First-principles data

## cubic NaH(100) covered by cubic Rb2O(100)
r²SCAN+rVV10 results
work of separation: 0.130 J/m²
shortest distance across: 3.07 Å
interface dipole: -0.149 eV

## cubic TiNiSn(110) covered by SiC(110) [F-43m], lattice match 2
r²SCAN+rVV10 results
work of separation: 3.20 J/m²
shortest distance across: 2.03 Å
interface dipole: 0.837 eV

## I41/amd Mg2NF(001) on Pa-3 RuTe2(100)
r²SCAN+rVV10 results
work of separation: 0.43 J/m²
shortest distance across: 3.01 Å
interface dipole: -0.91 eV

## bilayer ZnPSe3
r²SCAN+rVV10 results
remark: this method failed a lab check: work of separation
work of separation: 0.255 J/m²